Computed values

At the PET-MAD-S 1.6 (machine-learned potential) level, CsZnBr3 (#12) shows a shear modulus (Hill average) of 4.78 GPa, a Young's modulus (Hill average) of 12.47 GPa, a Poisson's ratio (Hill average) of 0.304, a longitudinal speed of sound in a polycrystal of 2.056 km/s, a transverse speed of sound in a polycrystal of 1.092 km/s and an elastic Debye temperature of 109.7 K.
At the GGA-PBEsol level, HgSnSe (P3m1) shows a shear modulus (Hill average) of 12.63 GPa, a Young's modulus (Hill average) of 33.05 GPa, an elastic constant C11 of 47.29 GPa, an elastic constant C12 of 9.46 GPa, an elastic constant C13 of 27.07 GPa and an elastic constant C33 of 41.92 GPa.
At the PET-MAD-S 1.6 (machine-learned potential) level, BeZn5S4Te2 (#156) shows a shear modulus (Hill average) of 32.37 GPa, a Young's modulus (Hill average) of 83.29 GPa, an elastic constant C11 of 109.5 GPa, an elastic constant C12 of 45.14 GPa, an elastic constant C13 of 35.74 GPa and an elastic constant C33 of 133.8 GPa.
At the PET-OMat-S (machine-learned potential) level, Co2NiAl2 (#160) shows a shear modulus (Hill average) of 63.99 GPa, a Young's modulus (Hill average) of 169.1 GPa, an elastic constant C11 of 289.6 GPa, an elastic constant C12 of 105.0 GPa, an elastic constant C13 of 81.78 GPa and an elastic constant C33 of 302.3 GPa.